{"formula": "orthorhombic perovskite BaCeO₃", "sg": "Pnma, #62", "xc": "r²SCAN", "compression modulus [GPa]": 120}
{"formula": "MnFeGa", "sg": "Pnma", "xc": "r²SCAN", "compression modulus [GPa]": 125}